Zn3CdSi4As8 (C2) by PET-OMat-S (machine-learned potential) → volume of the unit cell (32 atoms) 732.3 Å³
Al8C4SO3 (R3m) by MACE-MPA-0 (machine-learned potential) (remark: doubtful: it relaxed to a cell whose proportions differ from the given one's by over 8%) → volume of the unit cell (hexagonal axes) 689.7 Å³, number of atoms in the cell 48
Fe2MnV4 (P4/mmm) by r2SCAN meta-GGA → volume of the unit cell 179.5 Å³, number of atoms in the cell 14
CrRbSe2 (I-4m2) by DFT (PBEsol) → volume of the unit cell (Z = 2) 215.7 Å³
HgGa2Se2 (R-3m) by PET-OMat-S (machine-learned potential) (remark: doubtful: it relaxed to a cell whose proportions differ from the given one's by over 8%) → volume of the unit cell (hexagonal axes) 464.3 Å³, number of atoms in the cell 15
IrCoTi2La (Cmcm) by HSE06 hybrid DFT → volume of the unit cell (20 atoms) 372.0 Å³
PbCoLu (P63/mmc) by PET-OMat-S (machine-learned potential) → volume of the unit cell (Z = 2) 121.5 Å³, volume per atom 20.25 Å³
Sn2SbSe (R-3m) by r2SCAN meta-GGA → volume of the unit cell (hexagonal axes, Z = 3) 333.6 Å³, volume per atom 27.80 Å³
ReSi (P213) by HSE06 hybrid DFT → volume of the unit cell 107.6 Å³, number of formula units Z 4, volume per atom 13.45 Å³
ZrSe2 (I-42d) by PET-MAD-S 1.6+D3(BJ) (machine-learned potential) → volume of the unit cell (12 atoms) 382.8 Å³
Pa2CuLi2S6 (C2/m) by r2SCAN meta-GGA → volume of the unit cell (22 atoms) 488.2 Å³
zirconium(IV) iodide (ZrI4) (P2/c) by PBE+D3(BJ) → volume of the unit cell 397.3 Å³, number of atoms in the cell 10
L12 Ni3Ge (Pm-3m) by DFT-LDA → volume of the unit cell 42.37 Å³, number of formula units Z 1
SnGe4SSe4 (R3m) by r2SCAN meta-GGA (remark: doubtful: it relaxed to a cell whose proportions differ from the given one's by over 8%) → volume of the unit cell (hexagonal axes) 727.2 Å³, number of formula units Z 3
ordered Ba0.6Ca0.4O (R-3m) by r2SCAN meta-GGA → volume of the unit cell (hexagonal axes) 542.4 Å³, number of atoms in the cell 30
IrRbNaKH6 (F-43m) by B1WC → volume of the unit cell 570.4 Å³, number of formula units Z 4
Co2TaCu (P4/mmm) by SevenNet-0 (machine-learned potential) → volume of the unit cell (4 atoms) 49.29 Å³
ZrSnI6 (R-3) by PET-OMAD-S (machine-learned potential) → volume of the unit cell (hexagonal axes) 921.0 Å³, number of formula units Z 3
K2SeS4 (Pnma) by r2SCAN meta-GGA → volume of the unit cell (Z = 4) 835.8 Å³
Pt2Ni (I4/mmm) by HSEsol → volume of the unit cell (6 atoms) 82.02 Å³, volume per atom 13.67 Å³
WHfN2 (P-3m1) by DFT (PBEsol) → volume of the unit cell (4 atoms) 42.76 Å³, volume per atom 10.69 Å³
InGa4As3Sb2 (R3m) by SevenNet-l3i5 (machine-learned potential) → volume of the unit cell (hexagonal axes, 30 atoms) 813.3 Å³
CaTe3 (P4/mmm) by SevenNet-0 (machine-learned potential) → volume of the unit cell 130.7 Å³, number of atoms in the cell 4
P-aurous bromide by MACE-MPA-0+D3(BJ) (machine-learned potential) → volume of the unit cell (Z = 4) 219.6 Å³, volume per atom 27.45 Å³
Al5InAs3P3 (P3m1) by GFN1-xTB (tight binding) → volume of the unit cell 268.2 Å³, number of formula units Z 1
CdMg3SeTe3 (Pmm2) by DFT-LDA → volume of the unit cell 250.1 Å³, number of formula units Z 1
Ni2CoP (Pnma) by r2SCAN meta-GGA → volume of the unit cell 175.7 Å³, number of atoms in the cell 16, volume per atom 10.98 Å³
Pd2SrSbAs (I4/mmm) by r2SCAN meta-GGA → volume of the unit cell (20 atoms) 437.8 Å³, volume per atom 21.89 Å³
ZnHg3CdTe5 (Imm2) by Stillinger-Weber (force field) → volume of the unit cell 652.1 Å³, number of atoms in the cell 20, volume per atom 32.60 Å³
C3Ge3Si2 (Pmm2) by r2SCAN meta-GGA → volume of the unit cell 115.8 Å³, number of atoms in the cell 8
Cd2HgZnSe4 (Amm2) by DFT (PBEsol) → volume of the unit cell 428.1 Å³, number of formula units Z 2
SnSi2Ge2 (Cm) by r2SCAN meta-GGA → volume of the unit cell 475.5 Å³, number of formula units Z 4